Compound & Symmetry & Case & Theory & Remark & Result & expt. \\
\hline
Sc2Ti4O9 & P-3c1 & - & r²SCAN & - & theoretical density 4.34 g/cm³; formation energy ΔE_cp relative to the most competing phases 54 meV/atom; cohesion energy 6.83 eV atom⁻¹; DOS at the Fermi level 0.26 per eV per atom & - \\
Cu2OF2 & C2/c & - & r2SCAN+U+rVV10 & - & theoretical density 5.48 g/cm³; formation energy ΔE_cp relative to the most competing phases -4 meV/atom & - \\
Ca2Pd4SnGeSi2 & P4mm & 1 + 1 superlattice & r²SCAN & - & theoretical density 6.599 g/cm³; mean nearest-neighbour distance 2.609 Å; length of lattice vector a 4.311 Å; lattice parameter c 10.20 Å; avg. distance from Ge to its 5 NNs 2.517 Å; avg. distance from Sn to its 5 NNs 2.659 Å & - \\
amorphous In0.53Ga0.37Si0.1O1.55 & - & - & r2SCAN+rVV10 & a learned potential made the glass & density (d) 5.885 g/cm³; E-modulus 101.778 GPa; cation coordination number (mean) 5.113; average bond distance 2.031 Å; formation energy -1.996 eV atom⁻¹ & - \\
V2O5 & C2/m & - & r2SCAN+rVV10 & - & theoretical density 3.50 g/cm³; formation energy ΔE_cp relative to the most competing phases 15 meV/atom; cohesion energy 5.94 eV atom⁻¹ & V2O5 (Pmmn): density 3.4 g/cm³ (given as relative density), cohesive energy 5.6292 eV per atom (0 K) \\
Sr2AlNbO6 & Fm-3m & - & r²SCAN & - & theoretical density 5.50 g/cm³; formation energy ΔE_cp relative to the most competing phases -47 meV/atom; cohesion energy 6.36 eV atom⁻¹ & - \\
SnB4O7 & P-1 & - & r²SCAN & - & theoretical density 2.87 g/cm³; formation energy ΔE_cp relative to the most competing phases 24 meV/atom; cohesion energy 6.34 eV atom⁻¹ & SnB4O7 (β, Pmn21): density 4.44 g/cm³ (calculated from X-ray cell) \\
Ca2Zr2S3O3 & Fmm2 & - & GGA-PBEsol & - & theoretical density 3.827 g/cm³; mean nearest-neighbour distance 2.240 Å; length of lattice vector a 8.725 Å; cell length b 10.22 Å; lattice parameter c 7.917 Å; ⟨d_NN⟩ (Zr site, 2-fold coordination) 2.012 Å & - \\
Ba2CeRuO6 & Fm-3m & - & GGA-PBEsol & - & theoretical density 6.941 g/cm³; mean nearest-neighbour distance 2.195 Å; length of lattice vector a 8.366 Å; ⟨d_NN⟩ (Ce site, 6-fold coordination) 2.209 Å & - \\
amorphous Al84Si16 oxide & - & - & r2SCAN+rVV10 & a learned potential made the glass & density (d) 3.008 g/cm³; E-modulus 136.140 GPa; cation coordination number (mean) 4.482; average bond distance 1.780 Å; formation energy -3.160 eV atom⁻¹ & - \\
Rb6Ba2CaI12 & R-3 & - & r²SCAN & - & theoretical density 3.87 g/cm³; formation energy ΔE_cp relative to the most competing phases 28 meV/atom; cohesion energy 3.06 eV atom⁻¹ & - \\
TaZn2 & P6_3/mmc & - & r²SCAN & - & theoretical density 11.86 g/cm³; formation energy ΔE_cp relative to the most competing phases -33 meV/atom; cohesion energy 3.79 eV atom⁻¹; DOS at the Fermi level 0.32 per eV per atom & - \\